Calculated properties

| formula | symmetry | method | result |
|---|---|---|---|
| GaBPAs | R3m | PBEsol | volume of the conventional unit cell (hexagonal axes) 201.0 Å³; number of atoms in the cell 12 |
| NiB | Cmcm | PBEsol | volume of the unit cell (Z = 4) 62.72 Å³ |
| NiAsSe | P213 | r2SCAN | unit-cell volume (Z = 4) 199.4 Å³ |
| CsNa2I3 | P-3m1 | HSE06 | volume of the unit cell 248.2 Å³; number of formula units Z 1; volume per atom 41.37 Å³ |
| Rb2Ba3Mo3Re2O20 | I41/a | r2SCAN | volume of the unit cell (Z = 4) 2080 Å³ |
| Al2TaC2 | C2/c | r2SCAN | volume of the unit cell (Z = 4) 234.5 Å³; volume per atom 11.72 Å³ |
| TaNbP2 | Pmm2 | MACE-MPA-0 (machine-learned potential) | cell volume 124.0 Å³; number of formula units Z 2 |
| SnPtS4 | P-4m2 | r2SCAN | unit-cell volume (Z = 4) 529.4 Å³ |
| Sc2AgGa3 | Pmm2 | vdW-DF3-opt1 | conventional cell volume (6 atoms) 105.4 Å³ |
| NbRuGe | P-6m2 | PET-OMAD-S (machine-learned potential) | volume of the conventional unit cell (Z = 1) 45.21 Å³ |
| Sr4Zn3HgAs4 | P1 | r2SCAN | conventional cell volume 313.8 Å³; number of formula units Z 1; volume per atom 26.15 Å³ |
| LaAuSb2 | P4/nmm | r²SCAN+rVV10 | unit cell volume (8 atoms) 208.5 Å³ |
| Sr2RuGaN | P4/mmm | SevenNet-l3i5 (machine-learned potential) | unit-cell volume (Z = 1) 115.3 Å³ |
| CaTiN2 | I-42d | r2SCAN | unit-cell volume (Z = 4) 228.8 Å³ |
| α-BeH2 | Ibam | optB88-vdW | conventional cell volume (Z = 12) 283.7 Å³ |
| CsAu2PSe4 | I222 | r²SCAN+rVV10 | unit-cell volume 478.1 Å³; number of atoms in the cell 16; volume per atom 29.88 Å³ |